Formula & Symmetry & Theory & Result \\
\hline
Mg2PN3 & Cmc21 & DFT (r2SCAN) & Frohlich constant for electrons 1.11; polaron binding energy for electrons 104 meV; electron polaron effective mass 0.49 mₑ; Fröhlich polaron coupling constant for holes 2.10; E$_{bind}$ of the hole polaron 200 meV; polaron effective mass m$_{p}$* (holes) 2.2 mₑ \\
CdMgO$_{2}$ & Cm & DFT (r2SCAN) & Frohlich constant for electrons 0.973; polaron binding energy for electrons 64 meV; electron polaron effective mass 0.32 mₑ; Fröhlich polaron coupling constant for holes 3.14; E$_{bind}$ of the hole polaron 213 meV; effective longitudinal optical phonon frequency 65 meV \\